Within DFT-r2SCAN, Al2PdMgSc4 (R-3m, #166) is found to have a Sc-3d N(E_F) per eV per Sc atom of 0.62, a Pd-4d N(E_F) per eV per Pd atom of 0.22 and an Al-3p N(E_F) per eV per Al atom of 0.15. Within DFT-r2SCAN, CuPd2La3 (P4/mmm, #123) is found to have a La-5d N(E_F) per eV per La atom of 0.90, a La-4f N(E_F) per eV per La atom of 0.11, a Pd-4d N(E_F) per eV per Pd atom of 0.17 and a Cu-3d N(E_F) per eV per Cu atom of 0.12. InAu2Ba (Pnma, #62) was studied in DFT-r2SCAN, where its Ba-5d N(E_F) per eV per Ba atom equals 0.35, its Au-5d N(E_F) per eV per Au atom equals 0.044, its In-5s N(E_F) per eV per In atom equals 0.040 and its In-5p N(E_F) per eV per In atom equals 0.45. Within DFT-r2SCAN, Y6C2ON2 (C2/m) is found to have an Y-4d N(E_F) per eV per Y atom of 0.34, a C-2p N(E_F) per eV per C atom of 0.18, an O-2p N(E_F) per eV per O atom of 0.021 and a N-2p N(E_F) per eV per N atom of 0.026. IrVTa2 (P42/mmc, #131) was studied in DFT-r2SCAN, where its Ta-5d N(E_F) per eV per Ta atom equals 0.33, its V-3d N(E_F) per eV per V atom equals 0.71 and its Ir-5d N(E_F) per eV per Ir atom equals 0.23. La2PdPt3Zn4 (P-4m2) was studied in DFT-r2SCAN, where its La-5d N(E_F) per eV per La atom equals 0.76, its La-4f N(E_F) per eV per La atom equals 0.097, its Pd-4d N(E_F) per eV per Pd atom equals 0.14, its Pt-5d N(E_F) per eV per Pt atom equals 0.18 and its Zn-3d N(E_F) per eV per Zn atom equals 0.009. Ti2C (Pnma, #62) was studied in DFT-r2SCAN, where its Ti-3d N(E_F) per eV per Ti atom equals 0.91 and its C-2p N(E_F) per eV per C atom equals 0.058. Within DFT-r2SCAN, Al16Co3Zr4 (P4/mmm, #123) is found to have a Zr-4d N(E_F) per eV per Zr atom of 0.77, a Co-3d N(E_F) per eV per Co atom of 0.60 and an Al-3p N(E_F) per eV per Al atom of 0.13. Pt2Mg4Y5 (Pbam, #55) was studied in DFT-r2SCAN, where its Y-4d N(E_F) per eV per Y atom equals 1.28 and its Pt-5d N(E_F) per eV per Pt atom equals 0.12. Within DFT-r2SCAN, Rh3Fe9B4 (Pm, #6) is found to have a Fe-3d N(E_F) per eV per Fe atom of 0.56, a Rh-4d N(E_F) per eV per Rh atom of 0.54 and a B-2p N(E_F) per eV per B atom of 0.14. Within DFT-r2SCAN, Cu3SrGe (P4/nmm, #129) is found to have a Sr-4d N(E_F) per eV per Sr atom of 0.81, a Cu-3d N(E_F) per eV per Cu atom of 0.072, a Ge-4s N(E_F) per eV per Ge atom of 0.066 and a Ge-4p N(E_F) per eV per Ge atom of 0.31. CuZr3C (Cmcm, #63) was studied in DFT-r2SCAN, where its Zr-4d N(E_F) per eV per Zr atom equals 0.63, its Cu-3d N(E_F) per eV per Cu atom equals 0.11 and its C-2p N(E_F) per eV per C atom equals 0.069. Within DFT-r2SCAN, Cu3AgK2F12 (Cm, #8) is found to have an Ag-4d N(E_F) per eV per Ag atom of 0.068, a Cu-3d N(E_F) per eV per Cu atom of 0.84 and a F-2p N(E_F) per eV per F atom of 0.11. AlMn3C (Pm-3m, #221) was studied in DFT-r2SCAN, where its Mn-3d N(E_F) per eV per Mn atom equals 0.65, its Al-3p N(E_F) per eV per Al atom equals 0.18 and its C-2p N(E_F) per eV per C atom equals 0.17. TbZnSn2 (P4/nmm) was studied in DFT-r2SCAN, where its Tb-5d N(E_F) per eV per Tb atom equals 0.61, its Zn-3d N(E_F) per eV per Zn atom equals 0.010, its Sn-5s N(E_F) per eV per Sn atom equals 0.040 and its Sn-5p N(E_F) per eV per Sn atom equals 0.34. Sn3ZnY3 (C2/m, #12) was studied in DFT-r2SCAN, where its Y-4d N(E_F) per eV per Y atom equals 0.75, its Zn-3d N(E_F) per eV per Zn atom equals 0.013, its Sn-5s N(E_F) per eV per Sn atom equals 0.017 and its Sn-5p N(E_F) per eV per Sn atom equals 0.24.